Calculated properties

PET-OMAD-S (machine-learned potential) gives Ga4C in P-43m a unit-cell volume (5 atoms) of 77.30 Å³ and a volume per atom of 15.46 Å³.

vdW-DF3-opt2 gives tetragonal ScAg2BO4 in I-4, #82 a unit-cell volume (Z = 2) of 194.1 Å³.